DFT (PBEsol) run on triclinic In₂AlGaB₂P₆ (space group P1) finished: unit cell volume (12 atoms) = 220.0 Å³, volume per atom = 18.33 Å³
DFT (r2SCAN) run on hexagonal NaBi (space group P6₃/mmc) finished: conventional cell volume = 121.4 Å³, number of formula units Z = 2